Calculated properties

r²SCAN run on Cu1 Fe2 Ni1 (Pmmm, no. 47) finished: magnetization = 1.64 T, Fermi-level spin polarization = -44 %
r²SCAN run on CsNO3 (P31) finished: ratio of bulk modulus to shear modulus = 1.96, longitudinal elastic wave velocity (v_l) = 3.07 km/s, v_t = 1.70 km/s, mean sound speed = 1.89 km/s, Debye temperature T_D = 216 K, minimum lattice thermal conductivity κ_min = 0.53 W/m-K
r²SCAN run on Ce2 N6 Np1 U1 (P21/c, no. 14) finished: Ce-site μ_spin magnitude (incl. SOC) = 0.76 μ_B, Np-site μ_spin magnitude (incl. SOC) = 1.11 μ_B, total m_s (with SOC) = 2.86 μB per formula unit
PET-OMat-S (machine-learned potential) run on Si2 Zr1 (P6422, no. 181) finished: Hill shear modulus = 76.87 GPa, Young's modulus E in the Hill approximation = 190.1 GPa, elastic modulus C11 = 222.4 GPa, elastic modulus C12 = 53.53 GPa, elastic modulus C13 = 65.35 GPa, elastic modulus C33 = 277.6 GPa [experiment: Si2 Zr1 (orthorhombic, Cmcm): Young's modulus = 234.8 GPa]
r²SCAN run on Ir1 La1 Ni1 P1 Sn1 (P4/nmm, no. 129) finished: 5d-projected local density of states at the Fermi level per eV per lanthanum atom = 0.56, 4f-projected local density of states at the Fermi level per eV per lanthanum atom = 0.082, 3d-projected local density of states at the Fermi level per eV per nickel atom = 0.36, 5d-projected local density of states at the Fermi level per eV per iridium atom = 0.29, 5s-projected local density of states at the Fermi level per eV per tin atom = 0.067, 5p-projected local density of states at the Fermi level per eV per tin atom = 0.18
HSE06 run on melt-quenched amorphous Si36.36N18.18O45.45 (at.%), Pt_{Si}, average over sites (remark: this method failed its lab check in oxides; a learned potential made the glass; HSE06 spreads holes too much in silica) finished: (0/+) thermodynamic transition level above the valence band edge = 0.26 eV, (0/+) thermodynamic transition level below the conduction band edge = 5.20 eV, (−/0) thermodynamic transition level above the valence band edge = 1.80 eV, (−/0) thermodynamic transition level below the conduction band edge = 3.65 eV, (2−/−) thermodynamic transition level above the valence band edge = 3.32 eV, (2−/−) thermodynamic transition level below the conduction band edge = 2.14 eV
HSE06 run on Cl1 Cs1 O3 (R3m, no. 160) finished: calculated minimum direct band gap = 6.98 eV
r²SCAN run on Ag1 Ir1 (R-3m, no. 166) finished: cell volume per atom = 15.5 Å³/atom